Simulation summary

- TiV2O4 [Fd-3m]: r2SCAN net moment per formula unit 0.00 μB
- NbVMo₂Se₈ [Pmm2]: r2SCAN+D3(BJ) (remark: another spin order may be lower) net moment per formula unit 1.34 μB
- FeO2 [Fd-3m]: PBEsol (remark: another spin order may be lower) net moment per formula unit 2.00 μB
- Ga₂TeSe [Cm]: r2SCAN+rVV10 net moment per formula unit 0.00 μB
- LaMnB [P4/nmm]: r2SCAN (remark: the magnetic order is undecided) net moment per formula unit 0.00 μB
- Sc5AgIn4 [P4/mmm]: r2SCAN net moment per formula unit 0.15 μB
- Ti₂V₂C₃ [Cmmm]: r2SCAN net moment per formula unit 0.00 μB
- SrPtSe₂ [P4/mbm]: r2SCAN net moment per formula unit 0.00 μB